DFT results

We ran PBEsol, harmonic on La2Co17 in R-3m and found that its PBEsol first phonon gap edge ratio (upper/lower, 1 if gapless) is 1, its PBEsol zero-point energy is 34.2 meV/atom and its S_vib (298 K, PBEsol) is 581 J/(mol K).
When La₂Au₃ZnAl₄ in P4̄m2 is calculated with DFT (r2SCAN), the ΔE_hull is 0.0 meV/atom, the crystal binding energy relative to isolated atoms is 4.16 eV atom⁻¹, the N(EF) is 0.45 per eV per atom, the bare linear specific-heat coefficient γb is 10.6 mJ/(mol K²), the mass per unit volume is 8.40 g/cm³ and the formation energy per atom including spin-orbit coupling is -0.796 eV atom⁻¹.
When CaMg₄Au in Pmma is calculated with DFT (r2SCAN), the ΔE_hull is 14 meV/atom, the crystal binding energy relative to isolated atoms is 2.40 eV atom⁻¹, the N(EF) is 0.40 per eV per atom, the bare linear specific-heat coefficient γb is 5.70 mJ/(mol K²), the mass per unit volume is 3.84 g/cm³ and the formation energy per atom including spin-orbit coupling is -0.351 eV atom⁻¹.
When ZnMn₄Se₈ in F4̄3m is calculated with DFT (r2SCAN), the ΔE_hull is 22 meV/atom, the crystal binding energy relative to isolated atoms is 3.38 eV atom⁻¹, the N(EF) is 0.34 per eV per atom, the bare linear specific-heat coefficient γb is 10.4 mJ/(mol K²) and the mass per unit volume is 5.35 g/cm³.
We ran DFT (r2SCAN) on Ti₂Nb₄Zn₃C₃ in C2/c and found that its ΔE_hull is 91 meV/atom, its crystal binding energy relative to isolated atoms is 5.70 eV atom⁻¹, its N(EF) is 0.56 per eV per atom, its bare linear specific-heat coefficient γb is 15.7 mJ/(mol K²) and its mass per unit volume is 6.82 g/cm³.
We ran r²SCAN+rVV10 on Ag₄Sn₃Se₈ in R3̄m and found that its Cv (T = 50 K) is 174 J/(mol K), its Cv (T = 100 K) is 290 J/(mol K), its Cv (T = 200 K) is 350 J/(mol K), its Cv (T = 298 K) is 363 J/(mol K), its Cv (T = 600 K) is 370 J/(mol K) and its Cv (T = 1000 K) is 374 J/(mol K).
When YMg₄In₂ in P4₂/mnm is calculated with DFT (r2SCAN), the ΔE_hull is 59 meV/atom, the crystal binding energy relative to isolated atoms is 2.49 eV atom⁻¹, the N(EF) is 0.47 per eV per atom, the bare linear specific-heat coefficient γb is 7.77 mJ/(mol K²) and the mass per unit volume is 4.10 g/cm³.
We ran DFT (r2SCAN) on Ca₂GaAl in Cmcm and found that its ΔE_hull is 19 meV/atom, its crystal binding energy relative to isolated atoms is 3.05 eV atom⁻¹, its N(EF) is 0.53 per eV per atom, its bare linear specific-heat coefficient γb is 4.96 mJ/(mol K²) and its mass per unit volume is 2.99 g/cm³.